First-principles data

Formula  Symmetry  Method  Remark  Result
Ca6GeO8  Fm-3m, no. 225  HSE06  -  magnetic moment per formula unit 0.00 μB
Fe3Ni4  R3, no. 146  PBEsol  another spin order may be lower  net moment 10.30 μB/formula unit